First-principles data

- AlLu2TaO7 (Cmcm): MACE-MPA-0 (machine-learned potential) volume of the unit cell 540.6 Å³, number of atoms in the cell 44
- 9R Li (R-3m): MEAM (force field) volume of the unit cell (hexagonal axes) 191.3 Å³, number of atoms in the cell 9
- Ba2HfReO6 (P4/mmm): DFT (r2SCAN) volume of the unit cell 139.8 Å³, number of formula units Z 1
- RbK2TeH (P4/mmm): revTPSS volume of the unit cell 163.5 Å³, number of formula units Z 1
- Cs2LiVO4 (Cmc21): DFT (PBEsol) volume of the unit cell (32 atoms) 591.6 Å³
- BaLaPd2P2 (P-3m1): DFT (r2SCAN) volume of the unit cell (6 atoms) 136.6 Å³
- chromium tetraboride (Immm): DFT (r2SCAN) volume of the unit cell 73.60 Å³, number of atoms in the cell 10, volume per atom 7.360 Å³
- A15 Nb3Sn (Pm-3n): rev-vdW-DF2 volume of the unit cell (8 atoms) 151.3 Å³, volume per atom 18.91 Å³